Computed values

r²SCAN+rVV10 gives Ba8SbAs3Br4 [R-3m] an energy above hull of 14 meV/atom, a cohesive energy of 4.09 eV/atom, a density of 4.70 g/cm³ and a formation energy with spin-orbit coupling of -1.860 eV/atom. r²SCAN+U gives BaFe$_{2}$(PO$_{4}$)$_{2}$ [P3$_{1}$21] an energy above hull of 30 meV/atom and a density of 3.67 g/cm³. r²SCAN+rVV10 predicts that the sodium holmium bromide Na$_{3}$HoBr$_{6}$ [R3] (remark: 4f levels left out) has an energy above hull of 6 meV/atom and a density of 3.98 g/cm³. r²SCAN+rVV10 predicts that Sr$_{3}$Sb$_{2}$ (tristrontium diantimonide) [I$\bar{4}$2d] has an energy above hull of 17 meV/atom, a cohesive energy of 3.52 eV/atom, a density of 4.47 g/cm³ and a formation energy with spin-orbit coupling of -1.241 eV/atom. r²SCAN+rVV10 predicts that C$_{10}$H$_{6}$N$_{6}$O$_{3}$ [P$\bar{1}$] has an energy above hull of 475 meV/atom, a cohesive energy of 5.08 eV/atom and a density of 1.65 g/cm³. r²SCAN+rVV10 predicts that the rubidium bismuth magnesium selenide RbBiMgSe$_{3}$ [P2$_{1}$/m] has an energy above hull of 34 meV/atom, a cohesive energy of 3.28 eV/atom, a density of 4.81 g/cm³ and a formation energy with spin-orbit coupling of -1.019 eV/atom. r²SCAN+U predicts that the lithium cobalt chloride Li$_{5}$CoCl$_{8}$ [Cmmm] has an energy above hull of 29 meV/atom and a density of 2.42 g/cm³. r²SCAN+rVV10 predicts that Sc2Te [C2/m] has an energy above hull of 74 meV/atom, a cohesive energy of 4.52 eV/atom, a density of 4.59 g/cm³ and a formation energy with spin-orbit coupling of -0.868 eV/atom. r²SCAN+rVV10 predicts that C$_{6}$H$_{13}$Cl$_{2}$NO$_{2}$PtS [P$\bar{1}$] has an energy above hull of 299 meV/atom, a cohesive energy of 4.07 eV/atom, a density of 2.57 g/cm³ and a formation energy with spin-orbit coupling of -0.263 eV/atom. r²SCAN+U predicts that NiInPuO6 [P-31c] has an energy above hull of 47 meV/atom, a density of 7.80 g/cm³ and a formation energy with spin-orbit coupling of -2.066 eV/atom. r²SCAN+rVV10 predicts that the sodium lithium telluride NaLiTe [Pnma] has an energy above hull of 0.0 meV/atom, a cohesive energy of 2.92 eV/atom, a density of 3.62 g/cm³ and a formation energy with spin-orbit coupling of -1.159 eV/atom. r²SCAN+U gives the lanthanum molybdenum oxide LaMoO$_{4}$ [C2/c] an energy above hull of 10 meV/atom and a density of 6.01 g/cm³.